Computed values

When La3InO [P4/mmm] is calculated with GGA-PBEsol, the cell volume (Z = 1) is 124.3 Å³.
We ran GGA-PBEsol on intermetallic Pt6Ag5Au [#139] and found that its cell volume (24 atoms) is 378.0 Å³ and its volume per atom is 15.75 Å³.
We ran r²SCAN on barium carbide [#15] and found that its cell volume is 279.3 Å³ and its number of formula units Z is 4.
We ran PET-OMAD-S (machine-learned potential) on Mg5Se4Te [I4/m] and found that its cell volume (20 atoms) is 426.9 Å³ and its volume per atom is 21.34 Å³.
We ran r²SCAN on La3AlSe6 [Cmc21] and found that its cell volume (Z = 4) is 1186 Å³.
We ran r²SCAN+U on Fe4Ti2O9 [Cc] and found that its cell volume (60 atoms) is 625.2 Å³.
We ran r²SCAN on Ti2MoB6 [P6/mmm] and found that its cell volume is 76.86 Å³ and its number of formula units Z is 1.
We ran r²SCAN on Sr6P3N [P21/c] and found that its cell volume is 585.6 Å³, its number of atoms in the cell is 20 and its volume per atom is 29.28 Å³.